Calculated properties

crystal, space group, functional, energy separation to the next valence band of the same spin [eV]
CrSO4, Cmcm, r²SCAN+U, 0.00
Ce2O3, P-3m1, r²SCAN+U, 2.87